Simulation summary

crystal & symmetry & case & method & remark & result & expt. \\
\hline
alpha-MgH2 & P42/mnm & - & r²SCAN & - & ΔE$_f$ -0.27 eV/atom & formation enthalpy -75 kJ/mol, or -0.259 eV/atom (rutile) \\
Nd$_2$AlVO$_6$ (neodymium aluminum vanadium oxide) & P2$_1$/c, No. 14 & - & r²SCAN+U shifted to the HSE06 gap & - & refractive index extrapolated to infinite wavelength 2.04; high-frequency dielectric constant 4.17; n(589 nm) 2.08; birefringence Δn at long wavelengths 0.087; Δn at 589 nm 0.096; Abbe value 40 & - \\
Au4B & R-3m & -0.8% biaxial strain in the (0001) plane & PET-OMat-S (machine-learned potential) & - & E(ε) − E(0) 1.020 meV atom⁻¹; average in-plane stress (tensile positive) -1.134 GPa & - \\
ordered RbCuSe$_{0.5}$S$_{0.5}$ & Amm2, No. 38 & - & r²SCAN+rVV10 & - & m*$_h$,a 0.23 m_e; hole effective mass along the b axis 9.5 m_e; c-axis hole effective mass 49 m_e & - \\
ordered Mg$_{0.2}$Zn$_{0.8}$S$_{0.8}$Se$_{0.2}$ & R3m, No. 160 & +3% biaxial strain in the (0001) plane & PBEsol & - & lowest zone-center optical phonon frequency (negative if imaginary) 42.33 1/cm; mean high-frequency relative permittivity 5.939; long-wavelength index of refraction (isotropic average) 2.437; refractive index difference n$_e$ − n$_o$ -0.067 & - \\
Ba$_2$Sb$_2$S$_5$ & Ima2, No. 46 & - & r²SCAN+rVV10 & - & theoretical density 4.20 g/cc & - \\
Mg$_{14}$ZnCoO$_{16}$ (magnesium zinc cobalt oxide) & Pmmm, No. 47 & - & r²SCAN+U & without LO-TO splitting & top zone-centre optical mode 628 1/cm & - \\
CaRhIrP$_2$ (calcium rhodium iridium phosphide) & C2/m, No. 12 & - & r²SCAN & - & ΔE$_f$ -0.97 eV/atom & - \\
Ca6Al4Sb7As & Pm & - & Meep, on r²SCAN with the gap of HSE06 & - & WGP ER (λ = 365 nm) 62.3 dB; optical transmission through the wire-grid polarizer (WGP) at 365 nm 57 % & - \\
Ba$_2$ScNbO$_6$ (barium scandium niobium oxide) & Amm2, No. 38 & -4.5% biaxial strain in the (010) plane & PBEsol & - & theoretical VBM–CBM gap 0.90 eV & - \\
Ag3SiF7 & Cm & holes & HSE06 + spin-orbit coupling & The holes are so heavy that they may hop rather than move in bands, which the calculation assumes & maximum PF/τ at room temperature 9.8 ×10¹⁰ W/(m K² s); maximum PF/τ at 600 K 14 ×10¹⁰ W/(m K² s); maximum PF/τ at 900 K 13 ×10¹⁰ W/(m K² s) & - \\
CrCo$_2$Ni$_6$ intermetallic & Fmmm, No. 69 & - & r²SCAN & - & N(E$_F$) 0.80 per eV per atom & - \\
YTaCo intermetallic & P4/nmm, No. 129 & - & r²SCAN & - & plasma frequency 3.81 eV; root-mean-square Fermi velocity 3.65 ×10⁵ m/s; interconnect figure of merit ρλ 12.9 ×10⁻¹⁶ Ω m²; min. plasma freq. 2.88 eV; highest plasma frequency ω$_p$ in any direction 4.20 eV; best-axis ρλ 10.7 ×10⁻¹⁶ Ω m² & - \\
a-SiO$_{0.8}$N$_{0.8}$/Si & - & - & dielectric-dependent PBE0 & a learned potential made the glass; this method failed its lab check & theoretical energy gap of the insulator 6.428 eV & - \\
SnGaInZnN$_4$ & Aem2, No. 39 & Cm order with 100% unlike pairs & OFR2 & doubtful: it includes the strain energy of another functional's geometry & total energy with respect to the Pm-ordered phase -39.59 meV atom⁻¹ & - \\
Zn$_4$P$_6$N$_{12}$O & I$\bar{4}$3m, No. 217 & - & r²SCAN & - & volume 11.2 A^3/atom & - \\
K2Al2O(OH)6 & Aea2 & - & r²SCAN & - & E above hull 0.0 meV atom⁻¹; energy of cohesion 4.43 eV/atom; theoretical density 2.19 g/cc & K2Al2O(OH)6 (orthorhombic): density 2.13 g/cm³ \\
Tl2O3 & R-3c & - & r²SCAN & - & plasma frequency 0.68 eV; root-mean-square Fermi velocity 2.38 ×10⁵ m/s; interconnect figure of merit ρλ 418 ×10⁻¹⁶ Ω m²; min. plasma freq. 0.67 eV; highest plasma frequency ω$_p$ in any direction 0.68 eV; best-axis ρλ 389 ×10⁻¹⁶ Ω m² & - \\
Y$_5$Ni intermetallic & C2/m, No. 12 & - & r²SCAN & - & per-atom electron population of the occupied Y(4d) states 2.1; occupied Y 4d band center relative to the Fermi level -1.23 eV; per-atom electron population of the occupied Ni(3d) states 8.8; occupied Ni 3d band center relative to the Fermi level -2.00 eV & - \\
UPdCu$_4$ intermetallic & F$\bar{4}$3m, No. 216 & neutral missing uranium atom, 24-atom cell & r²SCAN & doubtful: the moment doesn't fit the electron count, so bands are partly filled on this k-mesh & M$_{tot}$ per cell 8.146 μ_B; largest single-site spin moment (m$_{max}$) 2.164 μ_B & - \\
ordered Al$_2$CSe$_{0.5}$S$_{0.5}$ & I$\bar{4}$, No. 82 & - & r²SCAN shifted to the HSE06 gap & - & ordinary index n$_o$ at 589 nm (E ⊥ c) 2.61; RI at 589 nm (along c) 2.54 & - \\
Bi$_2$CdRhO$_6$ (bismuth cadmium rhodium oxide) & R3, No. 146 & - & r²SCAN & - & shortest Rh–O bond length 1.99 Å; shortest Cd–O bond length 2.19 Å; shortest Bi–O bond length 2.32 Å & - \\
La$_4$CoCu$_2$ intermetallic & C2/m, No. 12 & - & r²SCAN & - & maximum ρλ over the transport axes 22.2 ×10⁻¹⁶ Ω m²; current spin polarisation P 1 % & - \\
SrIrIn$_6$ intermetallic & P4/mmm, No. 123 & - & r²SCAN & - & Sr 4d partial density of states at the Fermi level per eV per Sr atom 0.26; Ir 5d partial density of states at the Fermi level per eV per Ir atom 0.34; In 5s partial density of states at the Fermi level per eV per In atom 0.041; In 5p partial density of states at the Fermi level per eV per In atom 0.27 & - \\